DFT results

At the TPSS level, Co2CrSi (Fm-3m, no. 225) shows a density of states within about 0.2 eV of the Fermi level of 0.507 states/eV per atom, a mean Fermi velocity of 2.215 10⁵ m/s, a spin polarisation near the Fermi level of 100 % and a largest spin moment on one atom of 2.064 μB. According to r2SCAN, FePTa (F-43m, no. 216) has a computed band gap of 1.0 eV. According to PBE, Ag3BaTa3O10 (Fmm2) has a density of 7.88 g/cm³, an energy above competing phases of 52 meV/atom and a cohesive energy of 5.98 eV/atom. At the PBEsol level, CGe2Si(11-20) surface (P3m1, no. 156) (thickness t = 3.5 Å) shows a surface energy of 0.6 J/m².